triclinic C₁₀H₂₀CdN₁₀O₁₀ (P1̄, no. 2) / r2SCAN + SOC / spin-splitting energy ΔE (VB) 0.00 meV / valence-band linear Rashba/Dresselhaus spin-splitting coefficient 0.00 eV Å / spin-orbit-induced spin splitting in the conduction band 0.00 meV / spin-splitting strength α in the conduction band 0.00 eV Å
cubic Fr₂TlGaF₆ (Fm3̄m, no. 225) / r2SCAN + SOC / spin-splitting energy ΔE (VB) 0.00 meV / valence-band linear Rashba/Dresselhaus spin-splitting coefficient 0.00 eV Å / spin-orbit-induced spin splitting in the conduction band 0.00 meV / spin-splitting strength α in the conduction band 0.00 eV Å
tetragonal Cs₂TeI₂Br₄ (I4/mmm, no. 139) / r2SCAN + SOC / spin-splitting energy ΔE (VB) 0.00 meV / valence-band linear Rashba/Dresselhaus spin-splitting coefficient 0.00 eV Å / spin-orbit-induced spin splitting in the conduction band 0.00 meV / spin-splitting strength α in the conduction band 0.00 eV Å
monoclinic Cs₂PbZn₂Se₄ (C2/m, no. 12) / r2SCAN + SOC / spin-splitting energy ΔE (VB) 0.00 meV / valence-band linear Rashba/Dresselhaus spin-splitting coefficient 0.00 eV Å / spin-orbit-induced spin splitting in the conduction band 0.00 meV / spin-splitting strength α in the conduction band 0.00 eV Å
KNaTeO4 (P21/m) / r2SCAN + SOC / spin-splitting energy ΔE (VB) 0.00 meV / valence-band linear Rashba/Dresselhaus spin-splitting coefficient 0.00 eV Å / spin-orbit-induced spin splitting in the conduction band 0.00 meV / spin-splitting strength α in the conduction band 0.00 eV Å
monoclinic RbC₂AsO₆ (C2/c, no. 15) / r2SCAN + SOC / spin-splitting energy ΔE (VB) 0.00 meV / valence-band linear Rashba/Dresselhaus spin-splitting coefficient 0.00 eV Å / spin-orbit-induced spin splitting in the conduction band 0.00 meV / spin-splitting strength α in the conduction band 0.00 eV Å
monoclinic TaOBr₂Cl (C2/m, no. 12) / r2SCAN + SOC / spin-splitting energy ΔE (VB) 0.00 meV / valence-band linear Rashba/Dresselhaus spin-splitting coefficient 0.00 eV Å / spin-orbit-induced spin splitting in the conduction band 0.00 meV / spin-splitting strength α in the conduction band 0.00 eV Å
KTl2SeF (P21/m) / r2SCAN + SOC / spin-splitting energy ΔE (VB) 0.00 meV / valence-band linear Rashba/Dresselhaus spin-splitting coefficient 0.00 eV Å / spin-orbit-induced spin splitting in the conduction band 0.00 meV / spin-splitting strength α in the conduction band 0.00 eV Å
monoclinic Ba₂GeS₄ (P2₁/m, no. 11) / r2SCAN + SOC / spin-splitting energy ΔE (VB) 0.00 meV / valence-band linear Rashba/Dresselhaus spin-splitting coefficient 0.00 eV Å / spin-orbit-induced spin splitting in the conduction band 0.00 meV / spin-splitting strength α in the conduction band 0.00 eV Å
cubic Bi₁₂RuO₂₀ (I23, no. 197) / r2SCAN + SOC / spin-splitting energy ΔE (VB) 4 meV / spin-orbit-induced spin splitting in the conduction band 110 meV
rhombohedral KLiCa₂Cl₆ (R3, no. 146) / r2SCAN + SOC / spin-splitting energy ΔE (VB) 46 meV / spin-orbit-induced spin splitting in the conduction band 0.00 meV
rhombohedral RbLiBe₂Br₆ (R3̄, no. 148) / r2SCAN + SOC / spin-splitting energy ΔE (VB) 0.00 meV / valence-band linear Rashba/Dresselhaus spin-splitting coefficient 0.00 eV Å / spin-orbit-induced spin splitting in the conduction band 0.00 meV / spin-splitting strength α in the conduction band 0.00 eV Å
monoclinic InSbS₃ (C2/m, no. 12) / r2SCAN + SOC / spin-splitting energy ΔE (VB) 0.00 meV / valence-band linear Rashba/Dresselhaus spin-splitting coefficient 0.00 eV Å / spin-orbit-induced spin splitting in the conduction band 0.00 meV / spin-splitting strength α in the conduction band 0.00 eV Å
monoclinic Cs₃La₂AcS₆ (C2/m, no. 12) / r2SCAN + SOC / spin-splitting energy ΔE (VB) 0.00 meV / valence-band linear Rashba/Dresselhaus spin-splitting coefficient 0.00 eV Å / spin-orbit-induced spin splitting in the conduction band 0.00 meV / spin-splitting strength α in the conduction band 0.00 eV Å
monoclinic As₆O₁₃ (P2₁/m, no. 11) / r2SCAN + SOC / spin-splitting energy ΔE (VB) 0.00 meV / valence-band linear Rashba/Dresselhaus spin-splitting coefficient 0.00 eV Å / spin-orbit-induced spin splitting in the conduction band 0.00 meV / spin-splitting strength α in the conduction band 0.00 eV Å
monoclinic Pd₂GeO₆ (C2/m, no. 12) / r2SCAN + SOC / spin-splitting energy ΔE (VB) 0.00 meV / valence-band linear Rashba/Dresselhaus spin-splitting coefficient 0.00 eV Å / spin-orbit-induced spin splitting in the conduction band 0.00 meV / spin-splitting strength α in the conduction band 0.00 eV Å
Li3LuP2 (P-3m1) / r2SCAN + SOC / spin-splitting energy ΔE (VB) 0.00 meV / valence-band linear Rashba/Dresselhaus spin-splitting coefficient 0.00 eV Å / spin-orbit-induced spin splitting in the conduction band 0.00 meV / spin-splitting strength α in the conduction band 0.00 eV Å
rhombohedral NaSn₄(PO₄)₃ (R3c, no. 161) / r2SCAN + SOC / spin-splitting energy ΔE (VB) 0.00 meV / spin-orbit-induced spin splitting in the conduction band 51 meV
ramsdellite-type titania / r2SCAN + SOC / spin-splitting energy ΔE (VB) 0.00 meV / valence-band linear Rashba/Dresselhaus spin-splitting coefficient 0.00 eV Å / spin-orbit-induced spin splitting in the conduction band 0.00 meV / spin-splitting strength α in the conduction band 0.00 eV Å
BaCaSbI (R-3m) / r2SCAN + SOC / spin-splitting energy ΔE (VB) 0.00 meV / valence-band linear Rashba/Dresselhaus spin-splitting coefficient 0.00 eV Å / spin-orbit-induced spin splitting in the conduction band 0.00 meV / spin-splitting strength α in the conduction band 0.00 eV Å
anatase hafnium dioxide / r2SCAN + SOC / spin-splitting energy ΔE (VB) 0.00 meV / valence-band linear Rashba/Dresselhaus spin-splitting coefficient 0.00 eV Å / spin-orbit-induced spin splitting in the conduction band 0.00 meV / spin-splitting strength α in the conduction band 0.00 eV Å
orthorhombic LaInS₃ (Pnma, no. 62) / r2SCAN + SOC / spin-splitting energy ΔE (VB) 0.00 meV / valence-band linear Rashba/Dresselhaus spin-splitting coefficient 0.00 eV Å / spin-orbit-induced spin splitting in the conduction band 0.00 meV / spin-splitting strength α in the conduction band 0.00 eV Å
orthorhombic AsPSe₃ (Ima2, no. 46) / r2SCAN + SOC / spin-splitting energy ΔE (VB) 22 meV / spin-orbit-induced spin splitting in the conduction band 2 meV
triclinic AgGaCr₂O₈·2H₂O (P1̄, no. 2) / r2SCAN + SOC / spin-splitting energy ΔE (VB) 0.00 meV / valence-band linear Rashba/Dresselhaus spin-splitting coefficient 0.00 eV Å / spin-orbit-induced spin splitting in the conduction band 0.00 meV / spin-splitting strength α in the conduction band 0.00 eV Å